Calculated properties

At the DFT (r2SCAN) level, ZnMnGa4S8 (space group P-4) shows an energy above hull of 1 meV/atom, a cohesive energy of 3.74 eV/atom and a density of 3.64 g/cm³.
According to r2SCAN+U+rVV10, Rb3NaV2Br9 (space group C2/m) has an energy above hull of 47 meV/atom and a density of 4.05 g/cm³.
At the DFT (r2SCAN) level, K2Na4Ge2O7 (space group P21) shows an energy above hull of 2 meV/atom, a cohesive energy of 4.14 eV/atom and a density of 3.13 g/cm³.
At the r2SCAN+U level, Ca4Fe3CrO10 (space group P21/c) shows an energy above hull of 9 meV/atom and a density of 4.05 g/cm³.
At the DFT (r2SCAN) level, Rb5Ni2O4 (space group P-1) shows an energy above hull of 23 meV/atom, a cohesive energy of 3.39 eV/atom and a density of 4.07 g/cm³.
At the r2SCAN+rVV10 level, Tl2TiI2Br4 (space group I4/mmm) shows an energy above hull of 13 meV/atom, a cohesive energy of 3.12 eV/atom, a density of 5.88 g/cm³ and a formation energy with spin-orbit coupling of -1.021 eV/atom.
According to r2SCAN+rVV10, Ta3SeBr4Cl3 (space group P3m1) has an energy above hull of 0.0 meV/atom, a cohesive energy of 4.68 eV/atom, a density of 6.46 g/cm³ and a formation energy with spin-orbit coupling of -1.255 eV/atom.
According to r2SCAN+rVV10, CsAs2Te4 (space group P1) has an energy above hull of 60 meV/atom, a cohesive energy of 2.70 eV/atom, a density of 5.02 g/cm³ and a formation energy with spin-orbit coupling of -0.284 eV/atom.
According to r2SCAN+rVV10, KAgUS3 (space group Cmcm) has an energy above hull of 0.0 meV/atom, a cohesive energy of 4.61 eV/atom, a density of 5.42 g/cm³ and a formation energy with spin-orbit coupling of -1.388 eV/atom.
At the r2SCAN+rVV10 level, CsPuHBr6 (space group P1) shows an energy above hull of 59 meV/atom, a cohesive energy of 3.14 eV/atom, a density of 4.40 g/cm³ and a formation energy with spin-orbit coupling of -1.403 eV/atom.
At the r2SCAN+rVV10 level, Y6RhBr10 (space group P-1) shows an energy above hull of 0.0 meV/atom, a cohesive energy of 4.58 eV/atom and a density of 4.56 g/cm³.
At the DFT (r2SCAN) level, Ag2Sb2S5 (space group P-1) shows an energy above hull of 100 meV/atom, a cohesive energy of 2.98 eV/atom, a density of 4.64 g/cm³ and a formation energy with spin-orbit coupling of -0.128 eV/atom.
According to r2SCAN+U, Li2Fe2NpO6 (space group C2/m) has an energy above hull of 188 meV/atom and a density of 6.15 g/cm³.
At the DFT (r2SCAN) level, Rb2Cr2NpS6 (space group C2/m) shows an energy above hull of 0.0 meV/atom, a cohesive energy of 4.23 eV/atom, a density of 4.24 g/cm³ and a formation energy with spin-orbit coupling of -1.452 eV/atom.
At the r2SCAN+U level, NiZrTeO6 (space group P-31c) shows an energy above hull of 141 meV/atom, a density of 5.87 g/cm³ and a formation energy with spin-orbit coupling of -1.944 eV/atom.
According to r2SCAN+rVV10, K2SnP2 (space group Ibam) has an energy above hull of 37 meV/atom, a cohesive energy of 2.96 eV/atom, a density of 2.79 g/cm³ and a formation energy with spin-orbit coupling of -0.474 eV/atom.
At the DFT (r2SCAN) level, BaAg2O2 (space group I41/amd) shows an energy above hull of 17 meV/atom, a cohesive energy of 3.97 eV/atom and a density of 6.90 g/cm³.
According to DFT (r2SCAN), La2(SeO4)3 (space group R-3c) has an energy above hull of 31 meV/atom, a cohesive energy of 4.62 eV/atom and a density of 3.13 g/cm³.
At the r2SCAN+rVV10 level, K2CuCl3 (space group Pnma) shows an energy above hull of 0.0 meV/atom, a cohesive energy of 3.39 eV/atom and a density of 2.75 g/cm³.
At the r2SCAN+rVV10 level, TlTeS3 (space group C2/m) shows an energy above hull of 46 meV/atom, a cohesive energy of 2.94 eV/atom, a density of 5.55 g/cm³ and a formation energy with spin-orbit coupling of -0.088 eV/atom.
Measurements on Bi2Te3 (R-3m) find a cohesive energy of 2.34 eV per atom (heats of formation) and a formation enthalpy of -77.4 kJ/mol (298 K). Measurements on Bi2Te3 (rhombohedral, R-3m) find a density of 7.7 g/cm³ (293 K). According to r2SCAN+rVV10, Bi2Te3 (space group C2/m) has an energy above hull of 66 meV/atom, a cohesive energy of 2.72 eV/atom, a density of 7.68 g/cm³ and a formation energy with spin-orbit coupling of -0.138 eV/atom.
At the DFT (r2SCAN) level, Rb4LaNp3O12 (space group Im-3m) shows an energy above hull of 23 meV/atom, a cohesive energy of 5.66 eV/atom, a density of 6.93 g/cm³ and a formation energy with spin-orbit coupling of -2.987 eV/atom.
At the DFT (r2SCAN) level, NaIrF5 (space group C2/c) shows an energy above hull of 6 meV/atom, a cohesive energy of 3.89 eV/atom, a density of 5.01 g/cm³, a formation energy with spin-orbit coupling of -2.111 eV/atom and a cohesive energy with spin-orbit coupling of 3.81 eV/atom.
According to r2SCAN+rVV10, ThGeS4 (space group I41/amd) has an energy above hull of 80 meV/atom, a cohesive energy of 5.07 eV/atom, a density of 4.68 g/cm³ and a formation energy with spin-orbit coupling of -1.284 eV/atom.